Calculated properties

With rev-vdW-DF2, we obtain for BiGaO3 (Cm) a conventional cell volume of 131.1 Å³ and a number of formula units Z of 2.